Computed values

When Ga2TeSe4 (I4/m) is calculated with GGA-PBEsol, the unit cell volume (Z = 2) is 352.8 Å³.
When ZnGeH6 (R-3) is calculated with GGA-PBEsol, the unit cell volume (hexagonal axes, Z = 3) is 245.8 Å³.
When Co2TaAl3 (Cmmm) is calculated with GGA-PBEsol, the unit cell volume (12 atoms) is 159.8 Å³ and the volume per atom is 13.32 Å³.
We ran LAK on PdIn (Pm-3m) and found that its conventional cell volume (2 atoms) is 37.42 Å³ and its volume per atom is 18.71 Å³.
When Hf2O (P-3m1) is calculated with r²SCAN, the unit cell volume is 45.90 Å³ and the number of atoms in the cell is 3.
When Mg3Zn4S5Se2 (R3m) is calculated with r²SCAN, the cell volume (hexagonal axes) is 912.9 Å³, the number of formula units Z is 3 and the volume per atom is 21.74 Å³.
We ran r²SCAN on W4Mo3 (R3m) and found that its unit cell volume (hexagonal axes, Z = 3) is 331.6 Å³.
We ran MACE-MPA-0 (machine-learned potential) on Sn2HfRuO6 (I4/m) and found that its unit cell volume is 264.8 Å³ and its number of formula units Z is 2.
We ran PET-MAD-S 1.6 (machine-learned potential) on CrB-type ScGa and found that its unit cell volume (8 atoms) is 160.3 Å³.
We ran HSE03 on Sc2Co3Ir3B4 (Cmmm) and found that its unit cell volume (24 atoms) is 276.4 Å³ and its volume per atom is 11.52 Å³.
We ran r²SCAN on Cs2YBiTe (Pbcm) and found that its unit cell volume (20 atoms) is 1040 Å³ and its volume per atom is 52.00 Å³.
We ran PET-MAD-S 1.6 (machine-learned potential) on ZrTa3C4 (Pm-3m) and found that its unit cell volume (Z = 1) is 92.40 Å³.
When Al2PAs (P-4m2) is calculated with GFN1-xTB (tight binding), the cell volume is 85.81 Å³, the number of formula units Z is 1 and the volume per atom is 21.45 Å³.
We ran HSE06+D3 on C9H5N (P-1) and found that its cell volume V (30 atoms) is 343.5 Å³ and its volume per atom is 11.45 Å³.
We ran r2SCAN+SOC on BaIn2Se4 (I422) and found that its cell volume is 446.0 Å³ and its number of atoms in the cell is 14.
When NiAs-type IrSn (P6_3/mmc) is calculated with MACE-MPA-0 (machine-learned potential), the conventional cell volume is 79.81 Å³, the number of atoms in the cell is 4 and the volume per atom is 19.95 Å³.